* orthorhombic TaHfCo$_4$Si$_4$ (Cmmm): hybrid DFT (HSE06) unit-cell volume (20 atoms) 252.5 Å³, volume per atom 12.63 Å³
* Cd1 Cu2 Te4 Ti1 (I-42m, no. 121): N12 unit-cell volume (16 atoms) 455.5 Å³, volume per atom 28.47 Å³
* monoclinic AlMgSi$_4$ (P2/m): WC unit-cell volume 109.5 Å³, number of formula units Z 1, volume per atom 18.24 Å³
* triclinic CsHHfF$_6$ (P1): hybrid DFT (HSE06) unit-cell volume (Z = 1) 183.7 Å³
* cubic Zr$_4$O (Pm$\bar{3}$m): rev-vdW-DF2 unit-cell volume 92.73 Å³, number of atoms in the cell 5
* orthorhombic Cu$_5$Cs$_2$Se$_4$ (Cmcm): DFT (r2SCAN) unit-cell volume (Z = 4) 1030 Å³
* Tl2PdHgCl6 (C2/m): DFT (LDA) unit-cell volume 487.6 Å³, number of atoms in the cell 20, volume per atom 24.38 Å³
* cubic NbV$_3$N$_4$ (Pm$\bar{3}$m): PET-OMat-S (machine-learned potential) unit-cell volume (Z = 1) 76.02 Å³
* La2CoZrO6 (P4/mmm): MACE-MPA-0 (machine-learned potential) unit-cell volume 134.6 Å³, number of atoms in the cell 10
* LaCuMgFeO6 (Pc): DFT (r2SCAN) unit-cell volume (20 atoms) 214.0 Å³
* monoclinic TaCu$_4$O$_4$ (P2): DFT (r2SCAN) unit-cell volume 926.6 Å³, number of formula units Z 8
* Ta2Nb2AsP3 (Cm): PET-MAD-S 1.6 (machine-learned potential) unit-cell volume 260.0 Å³, number of atoms in the cell 16, volume per atom 16.25 Å³